Calculated properties

Na2CuPd2O6 [C2/m]
functional: r²SCAN+U
heat of formation: -1.1 eV/atom

ScInNb2O8 [P21], 2 + 2 superlattice
functional: PBEsol
heat of formation: -2.7 eV/atom